With r2SCAN+U, we obtain for CaFe₂CmO₆ [P1̄, triclinic] an average volume per atom of 11 Å^3/atom.
Calculations on Zr₅Mn₄Ru [P4/mmm, tetragonal] with SevenNet-0 (machine-learned potential) yield an average volume per atom of 17 Å^3/atom.
With r2SCAN+rVV10, we obtain for K₃BiAs₆Se₁₂ [P3̄, trigonal] a m_e* (∥ ab) of 0.37 m_e and an electron effective mass along c of 1.4 m_e.
With r²SCAN, we obtain for Sc₂MoIr₅B₂ [P4/mbm, tetragonal] a mean Bader charge on scandium atoms of 1.70 e, a mean Bader charge on molybdenum atoms of 0.89 e, a mean Bader charge on iridium atoms of -0.88 e and a mean Bader charge on boron atoms of 0.04 e.